First-principles data

- tetragonal MgZn3Te4 (space group I-42m): HSE unit cell volume (16 atoms) 482.6 Å³